DFT results

r2SCAN meta-GGA predicts that Sn2InAgBa [I4mm] has a Vzz at the In nucleus of -7.59 ×10²¹ V/m², an In quadrupolar asymmetry parameter ηQ of 0.00, an In quadrupolar coupling magnitude of 142 MHz, a highest zero-field quadrupole resonance frequency of the In nuclei of 23.6 MHz, a Vzz at the Sn nucleus of -15.7 ×10²¹ V/m² and a Sn quadrupolar asymmetry parameter ηQ of 0.24. r2SCAN meta-GGA gives ZnAuLaGe2 [I-4m2] a Vzz at the La nucleus of 1.63 ×10²¹ V/m², a La quadrupolar asymmetry parameter ηQ of 0.00, a La quadrupolar coupling magnitude of 8.11 MHz, a highest zero-field quadrupole resonance frequency of the La nuclei of 1.74 MHz, a Vzz at the Zn nucleus of -3.48 ×10²¹ V/m² and a Zn quadrupolar asymmetry parameter ηQ of 0.00. r²SCAN+rVV10 gives NpPaCs2Se6 [Fm-3m] a Vzz at the Cs nucleus of 0.02 ×10²¹ V/m², a Vzz at the Se nucleus of -5.80 ×10²¹ V/m² and a Se quadrupolar asymmetry parameter ηQ of 0.00. r²SCAN+rVV10 predicts that K2TiTe2S [C2/c] has a Vzz at the K nucleus of 1.06 ×10²¹ V/m², a K quadrupolar asymmetry parameter ηQ of 0.27, a K quadrupolar coupling magnitude of 1.55 MHz, a highest zero-field quadrupole resonance frequency of the K nuclei of 0.785 MHz, a Vzz at the Ti nucleus of -2.81 ×10²¹ V/m² and a Ti quadrupolar asymmetry parameter ηQ of 0.86. r2SCAN meta-GGA gives FrMgInF6 [Imma] a Vzz at the In nucleus of 7.41 ×10²¹ V/m², an In quadrupolar asymmetry parameter ηQ of 0.59, an In quadrupolar coupling magnitude of 138 MHz and a highest zero-field quadrupole resonance frequency of the In nuclei of 22.4 MHz. r2SCAN meta-GGA gives InY2SbO7 [Imma] a Vzz at the In nucleus of 12.0 ×10²¹ V/m², an In quadrupolar asymmetry parameter ηQ of 0.59, an In quadrupolar coupling magnitude of 224 MHz, a highest zero-field quadrupole resonance frequency of the In nuclei of 36.2 MHz, a Vzz at the Sb nucleus of 11.5 ×10²¹ V/m² and a Sb quadrupolar asymmetry parameter ηQ of 0.39. r2SCAN meta-GGA gives ZnTa2(P2O7)3 [P21/c] a Vzz at the Zn nucleus of 2.43 ×10²¹ V/m², a Zn quadrupolar asymmetry parameter ηQ of 0.53, a Zn quadrupolar coupling magnitude of 7.17 MHz, a highest zero-field quadrupole resonance frequency of the Zn nuclei of 2.05 MHz, a Vzz at the Ta nucleus of -5.19 ×10²¹ V/m² and a Ta quadrupolar asymmetry parameter ηQ of 0.77. r²SCAN+rVV10 gives AuMgKSe2 [Cmme] a Vzz at the K nucleus of 0.68 ×10²¹ V/m², a K quadrupolar asymmetry parameter ηQ of 0.24, a K quadrupolar coupling magnitude of 0.997 MHz, a highest zero-field quadrupole resonance frequency of the K nuclei of 0.503 MHz, a Vzz at the Mg nucleus of 1.40 ×10²¹ V/m² and a Mg quadrupolar asymmetry parameter ηQ of 0.23. r2SCAN meta-GGA gives BiAu2Ag [P4/mmm] a Vzz at the Ag nucleus of 3.39 ×10²¹ V/m², an Ag quadrupolar asymmetry parameter ηQ of 0.00, a Vzz at the Bi nucleus of -10.2 ×10²¹ V/m², a Bi quadrupolar asymmetry parameter ηQ of 0.00, a Bi quadrupolar coupling magnitude of 104 MHz and a highest zero-field quadrupole resonance frequency of the Bi nuclei of 17.3 MHz. r²SCAN+rVV10 gives FrCl5 [C2/m] a Vzz at the Fr nucleus of 4.93 ×10²¹ V/m² and a Fr quadrupolar asymmetry parameter ηQ of 0.20. r2SCAN meta-GGA predicts that FeV11 [Immm] has a Vzz at the Fe nucleus of 0.41 ×10²¹ V/m² and a Fe quadrupolar asymmetry parameter ηQ of 0.08. r2SCAN meta-GGA gives GaCuNi2 [Pmmn] a Vzz at the Ni nucleus of 0.62 ×10²¹ V/m², a Ni quadrupolar asymmetry parameter ηQ of 0.61, a Ni quadrupolar coupling magnitude of 2.43 MHz, a highest zero-field quadrupole resonance frequency of the Ni nuclei of 1.29 MHz, a Vzz at the Cu nucleus of 0.67 ×10²¹ V/m² and a Cu quadrupolar asymmetry parameter ηQ of 0.21.